DFT results

## ScMn2Ga3 [P4/mmm]
DFT (r2SCAN) results
volume of the unit cell: 93.60 Å³
number of formula units Z: 1

## Tl2GeSe3 [P-1]
PET-MAD-S 1.6 (machine-learned potential) results
volume of the unit cell: 364.6 Å³
number of formula units Z: 2

## Zn2TiSnO6 [R3]
DFT (LDA) results
volume of the unit cell (hexagonal axes): 314.2 Å³
number of formula units Z: 3
volume per atom: 10.47 Å³

## ordered PbS0.2Te0.8 [I4/mmm]
GFN1-xTB (tight binding) results
volume of the unit cell (20 atoms): 574.0 Å³
volume per atom: 28.70 Å³

## tetragonal rutile tin dioxide
DFT (LDA) results
volume of the unit cell (6 atoms): 73.14 Å³

## Hf4ZrTa5Si6 [P3]
PET-OMat-S (machine-learned potential) results
volume of the unit cell (Z = 1): 278.2 Å³
volume per atom: 17.39 Å³

## BeWN2 [P3m1]
DFT (r2SCAN) results
volume of the unit cell (4 atoms): 35.92 Å³

## TaVAl [Imma]
DFT (r2SCAN) results
volume of the unit cell: 184.4 Å³
number of formula units Z: 4

## CsAgF3 [I4/mcm]
WC results
volume of the unit cell: 345.2 Å³
number of atoms in the cell: 20

## GaAl2BO6 [Pnma]
DFT (r2SCAN) results
volume of the unit cell (40 atoms): 342.4 Å³

## TaS (tantalum monosulfide) [P63/mmc]
mBEEF results
volume of the unit cell (4 atoms): 59.57 Å³
volume per atom: 14.89 Å³

## RhPt [Pmmn]
OFR2 results
volume of the unit cell: 57.36 Å³
number of formula units Z: 2

## SrCu2Sn2 [C2/m]
PET-MAD-S 1.6 (machine-learned potential) results
volume of the unit cell: 223.6 Å³
number of formula units Z: 2

## hcp copper [P63/mmc]
CHGNet 0.3.0 (machine-learned potential) results
volume of the unit cell (2 atoms): 23.62 Å³
volume per atom: 11.81 Å³

## K2CaCdSb2 [P-4m2]
DFT (LDA) results
volume of the unit cell: 191.3 Å³
number of formula units Z: 1
volume per atom: 31.88 Å³

## NbNBr [Pmn21]
rev-vdW-DF2 results
volume of the unit cell (6 atoms): 128.7 Å³

## Ag6In [C2/m]
vdW-DF2 results
volume of the unit cell (Z = 2): 293.7 Å³

## Mg2GeSiN4 [I-4]
DFT (PBEsol) results
volume of the unit cell: 178.7 Å³
number of formula units Z: 2

## Mo2C8O2NCl4 [Amm2]
r²SCAN+rVV10 results
volume of the unit cell (Z = 4): 957.4 Å³

## Sc2HfCo2 [C2/c]
DFT (r2SCAN) results
volume of the unit cell: 350.2 Å³
number of atoms in the cell: 20

## TaPtZn2 [P4mm]
DFT (PBEsol) results
volume of the unit cell: 58.98 Å³
number of atoms in the cell: 4

## BaFeF4 [Cmc21]
r²SCAN+U results
volume of the unit cell (24 atoms): 366.0 Å³
volume per atom: 15.25 Å³

## Y3AlN [Pm-3m]
DFT (r2SCAN) results
volume of the unit cell (5 atoms): 108.5 Å³

## Cs2CdGe3Se8 [P212121]
r²SCAN-L results
volume of the unit cell: 1849 Å³
number of formula units Z: 4
volume per atom: 33.02 Å³